AlVO₃ in R3c, no. 161, start: HSE06
functional: DFT (HSE06)
band gap of the HSE06 run from which G0W0 starts: 3.00 eV

Se₆₀As₄₀ glass, holes trapped by the film itself
functional: DFT-HSE06
remark: this method missed its lab check; a learned potential made the glass
standard deviation over sites of the transition level above valence band (+2/+1): 0.36 eV
standard deviation over sites of the transition level above valence band (+1/0): 0.06 eV
standard deviation over sites of the transition level above valence band (+2/0): 0.19 eV